| Formula | Symmetry | Case | Method | Remark | Result |
|---|---|---|---|---|---|
| Hf2CoCu3Al2 | P3m1, no. 156 | - | MS-PBEl | - | density of states within about 0.2 eV of the Fermi energy 0.518 states/eV per atom |
| SnPbGe2Te6 | P312, no. 149 | - | LDA | - | density of states within about 0.4 eV of the Fermi energy 0.358 states/eV per atom; modulus of rigidity (Hill average) 10.52 GPa; modulus of elasticity (Hill average) 28.33 GPa; maximum zone-centre vibrational frequency of the computational cell 269.4 cm^-1; VRH Poisson's ratio 0.346 |
| ordered Hg0.5Cd0.5Po | Pnma, no. 62 | - | HSE06+D3 | - | net magnetic moment μ 0.00 μB/atom |
| ordered Hf0.25Ti0.75N | Pm-3m, no. 221 | - | r2SCAN | - | volume 10.1 Å^3/atom |
| TiAu4 | I4/m | +0.75% uniaxial strain along [100] | PBEsol | without LO-TO splitting | highest optical phonon frequency at Γ 209 cm^-1 |
| GaAl3BAs5 | R3m | - | PET-MAD-S 1.6 (machine-learned potential) | - | frequency of the lowest Γ-point optical mode (negative values denote imaginary frequencies) 51.10 cm^-1 |
| TaBS | R-3m, no. 166 | - | r²SCAN+rVV10 | - | imaginary part of the interband dielectric function at 0.5 eV 26; imaginary part of the interband dielectric function at 0.75 eV 27; imaginary part of the interband dielectric function at 1 eV 21; imaginary part of the interband dielectric function at 1.25 eV 14; imaginary part of the interband dielectric function at 1.5 eV 7.1; imaginary part of the interband dielectric function at 2 eV 8.8 |
| YSc8 | I4/mmm, no. 139 | - | r2SCAN | - | net magnetic moment μ 0.92 μB/atom |